DFT results

Compound & Space group & Method & Net magnetic moment [μB/formula unit] \\
\hline
tetragonal Cu4I2O & P-42m, no. 111 & r2SCAN+rVV10 & 0.00 \\